Simulation summary

Q: What does r2SCAN with HSE06 band edges give for the O vacancy (V_{O}) in rutile (TiO2) (remark: further charges may be stable)?
A: The (+2/+1) charge transition level above the VBM is 3.16 eV and the (+2/+1) charge transition level below the CBM is 0.22 eV.

Task: estimate the r²SCAN result for ScMg2CBi (space group P4/mmm).
Answer: 6p orbital population per Bi atom (occupied states) 4.5 and EF-referenced center of mass of the occupied Bi 6p partial DOS -3.00 eV

Q: What does vdW-DF give for KYHfTiO6 (space group F-43m) (at 8 gigapascals)?
A: The harmonic mean of the directional hole effective masses is 1.200 m_0.

Task: estimate the r2SCAN+rVV10 result for glassy hafnium aluminum tantalum oxide (Hf0.4Al0.31Ta0.29O1.99) (remark: a learned potential made the glass).
Answer: volumetric mass density 7.465 g/cm3, modulus of elasticity in tension 129.520 GPa, mean coordination of the cations 5.710, mean nearest-neighbour bond distance 1.993 Å and formation energy per atom -3.351 eV per atom

Task: estimate the r²SCAN result for SmPdSb2 (space group P4/nmm).
Answer: temperature coefficient of resistivity at 300 K 0.34 % per K, electrical resistivity at 77 K 11 μΩ-cm, resistivity of a 8 nm nanowire along the most favorable of the three axes at 300 K 57 μΩ-cm, current-weighted average electron MFP ⟨ℓ⟩ at 300 K 3.9 nm, Drude relaxation time at 300 K 5.1 fs and κel at 300 K from the Wiedemann–Franz relation 14 W/(m K)

Q: What does r2SCAN+rVV10 give for Ni(111) on Y2Si2O7(111) (thortveitite structure)?
A: The equilibrium interface separation deq is 1.71 Å.

Task: estimate the r2SCAN+rVV10 result for Ag2HgGeTe3Se (space group Cm).
Answer: G-modulus 11.9 GPa, modulus of elasticity in tension 32.3 GPa, Poisson coefficient 0.36, ρ_calc 6.60 g/cm3, bulk modulus 38.2 GPa and universal anisotropy index (5G_V/GR + KV/KR − 6) 1.3

Task: estimate the r²SCAN result for Ca3RuIn3Sn2 (space group P-62m).
Answer: 4d orbital population per Ru atom (occupied states) 7.7, EF-referenced center of mass of the occupied Ru 4d partial DOS -1.35 eV, 5s orbital population per In atom (occupied states) 1.2, EF-referenced center of mass of the occupied In 5s partial DOS -5.56 eV, 5p orbital population per In atom (occupied states) 2.2 and EF-referenced center of mass of the occupied In 5p partial DOS -2.72 eV

Task: estimate the r2SCAN+rVV10 result for Rb4Sc3PaSe8 (space group R-3m).
Answer: site-projected magnetic moment of Pa 1.09 μB

Task: estimate the r²SCAN result for Mo6GeSi (space group Pm-3).
Answer: real relative permittivity (n² − k²) at 633 nm 7.6 and imaginary part of the relative permittivity at 633 nm 33

Q: What does r²SCAN give for Au3Al (space group Immm)?
A: The electronic DOS at the Fermi energy is 0.22 per eV per atom.

Task: estimate the r²SCAN result for 2-MnP4 (space group P-1).
Answer: temperature coefficient of the band gap at 300 K -0.24 meV/K, zero-point renormalization of the band gap -83 meV, total bandgap shift (zero-point + thermal) at 300 K -120 meV, ΔEg (0 K → 300 K) -37 meV and average ion-clamped dielectric constant 16.80